First-principles data

[PW91] Au3Cd2 (space group C2/m, monoclinic): cell volume (Z = 2) = 190.3 Å³
[r2SCAN] Mg2RhH6 (space group Fm-3m): cell volume V = 285.5 Å³, number of formula units Z = 4
[HSE06] pyrochlore Y2Ti2O7 (space group Fd-3m): conventional cell volume = 1020 Å³, number of formula units Z = 8
[r2SCAN] TbPtP (space group P-6m2, hexagonal): cell volume V (Z = 1) = 57.21 Å³
[SevenNet-0 (machine-learned potential)] Ge5SSe2Te2 (space group R3m, rhombohedral): volume of the unit cell (hexagonal axes) = 773.8 Å³, number of formula units Z = 3
[PET-MAD-S 1.6 (machine-learned potential)] MgLaY (space group Cmcm, orthorhombic): cell volume V = 375.8 Å³, number of formula units Z = 4, volume per atom = 31.32 Å³
[r2SCAN+rVV10] PtSnSe (space group P2_13, cubic): conventional cell volume (12 atoms) = 249.1 Å³, volume per atom = 20.76 Å³
[r2SCAN] Ta5Bi (space group P2/m, monoclinic): cell volume (Z = 1) = 113.5 Å³
[r2SCAN+rVV10] KZn6S6Cl (space group Pmn21): unit cell volume (28 atoms) = 593.0 Å³
[HSE06] NbCo2Zn (space group Fm-3m, cubic) (remark: doubtful): cell volume = 222.7 Å³, number of formula units Z = 4
[PET-OMat-S (machine-learned potential)] Cs2Cu3ZrF12 (space group R-3m, rhombohedral): unit cell volume (hexagonal axes) = 955.2 Å³, number of formula units Z = 3
[r2SCAN] TaTcIrGa (space group F-43m): conventional cell volume = 239.0 Å³, number of formula units Z = 4
[PBE] Co3Fe (space group Pm-3m, cubic): volume of the conventional unit cell = 44.44 Å³, number of atoms in the cell = 4, volume per atom = 11.11 Å³
[r2SCAN+rVV10] SbClF8 (space group P-1, triclinic): unit cell volume (Z = 2) = 279.6 Å³, volume per atom = 13.98 Å³
[PET-OMat-S (machine-learned potential)] Ru2Si (space group P6_3/mmc, hexagonal): volume of the conventional unit cell (6 atoms) = 80.43 Å³
[PBEsol] Eu2SnSeTe2 (space group Immm, orthorhombic): unit cell volume = 368.9 Å³, number of atoms in the cell = 12, volume per atom = 30.74 Å³
[PBE+D3(BJ)] TiSSe (space group P3m1): volume of the unit cell (Z = 1) = 58.07 Å³
[SevenNet-0 (machine-learned potential)] MnFeSi8 (space group Cmmm, orthorhombic): cell volume V = 279.5 Å³, number of atoms in the cell = 20, volume per atom = 13.98 Å³
[r2SCAN] TaMnRuRh (space group F-43m, cubic): cell volume = 238.1 Å³, number of formula units Z = 4
[r2SCAN] ZnZr2N2Se2 (space group R3m, rhombohedral): unit cell volume (hexagonal axes) = 363.5 Å³, number of atoms in the cell = 21, volume per atom = 17.31 Å³
[r2SCAN+SOC] ordered Ge0.25Si0.75 (space group P-6m2, hexagonal): unit cell volume (8 atoms) = 165.7 Å³, volume per atom = 20.71 Å³
[PET-OMat-S (machine-learned potential)] Mg2CdZn3O6 (space group P3m1): unit cell volume (12 atoms) = 126.9 Å³
[PBEsol] MgSn3S2Se2 (space group R3m): unit cell volume (hexagonal axes, 24 atoms) = 568.0 Å³
[revPBE] IrCo (space group R-3m, rhombohedral): cell volume (hexagonal axes) = 78.70 Å³, number of atoms in the cell = 6